Computed values

YAg3P2S8 in C2/c
functional: DFT (r2SCAN)
rms vibrational amplitude of P in the a direction at 298 K: 0.111 Å
rms displacement of P along the b axis at 298 K: 0.109 Å
298 K rms displacement ⟨u_c²⟩^(1/2) of phosphorus atoms: 0.107 Å
rms vibrational amplitude of S in the a direction at 298 K: 0.131 Å
rms displacement of S along the b axis at 298 K: 0.128 Å
298 K rms displacement ⟨u_c²⟩^(1/2) of sulfur atoms: 0.129 Å

MnTa2Se4 in C2/m, monoclinic
functional: DFT (r2SCAN)
rms vibrational amplitude of Se in the a direction at 298 K: 0.078 Å
rms displacement of Se along the b axis at 298 K: 0.075 Å
298 K rms displacement ⟨u_c²⟩^(1/2) of selenium atoms: 0.076 Å

KScHBP2O9 in P-1, triclinic
functional: DFT (r2SCAN)
rms vibrational amplitude of P in the a direction at 298 K: 0.072 Å
rms displacement of P along the b axis at 298 K: 0.074 Å
298 K rms displacement ⟨u_c²⟩^(1/2) of phosphorus atoms: 0.079 Å
rms vibrational amplitude of O in the a direction at 298 K: 0.099 Å
rms displacement of O along the b axis at 298 K: 0.101 Å
298 K rms displacement ⟨u_c²⟩^(1/2) of oxygen atoms: 0.102 Å

Y6MnSn2S14 in P3, trigonal
functional: DFT (r2SCAN)
298 K rms displacement ⟨u_c²⟩^(1/2) of yttrium atoms: 0.100 Å
rms vibrational amplitude of yttrium in a direction perpendicular to c at 298 K: 0.097 Å
298 K rms displacement ⟨u_c²⟩^(1/2) of manganese atoms: 0.119 Å
rms vibrational amplitude of manganese in a direction perpendicular to c at 298 K: 0.096 Å
298 K rms displacement ⟨u_c²⟩^(1/2) of tin atoms: 0.076 Å
rms vibrational amplitude of tin in a direction perpendicular to c at 298 K: 0.101 Å

SrFe3(P2O7)2 in P21/c
functional: r2SCAN+U
rms vibrational amplitude of P in the a direction at 298 K: 0.068 Å
rms displacement of P along the b axis at 298 K: 0.071 Å
298 K rms displacement ⟨u_c²⟩^(1/2) of phosphorus atoms: 0.066 Å
rms vibrational amplitude of O in the a direction at 298 K: 0.089 Å
rms displacement of O along the b axis at 298 K: 0.090 Å
298 K rms displacement ⟨u_c²⟩^(1/2) of oxygen atoms: 0.089 Å

CoFeO(PO4) in Pnma, orthorhombic
functional: r2SCAN+U
rms vibrational amplitude of P in the a direction at 298 K: 0.068 Å
rms displacement of P along the b axis at 298 K: 0.060 Å
298 K rms displacement ⟨u_c²⟩^(1/2) of phosphorus atoms: 0.067 Å
rms vibrational amplitude of O in the a direction at 298 K: 0.090 Å
rms displacement of O along the b axis at 298 K: 0.087 Å
298 K rms displacement ⟨u_c²⟩^(1/2) of oxygen atoms: 0.086 Å

BiPdSbO6 in P-31c, trigonal
functional: DFT (r2SCAN)
298 K rms displacement ⟨u_c²⟩^(1/2) of oxygen atoms: 0.091 Å
rms vibrational amplitude of oxygen in a direction perpendicular to c at 298 K: 0.082 Å

InGaVF6 in P312, trigonal
functional: r2SCAN+U
298 K rms displacement ⟨u_c²⟩^(1/2) of indium atoms: 0.179 Å
rms vibrational amplitude of indium in a direction perpendicular to c at 298 K: 0.176 Å
298 K rms displacement ⟨u_c²⟩^(1/2) of gallium atoms: 0.146 Å
rms vibrational amplitude of gallium in a direction perpendicular to c at 298 K: 0.106 Å
298 K rms displacement ⟨u_c²⟩^(1/2) of vanadium atoms: 0.149 Å
rms vibrational amplitude of vanadium in a direction perpendicular to c at 298 K: 0.106 Å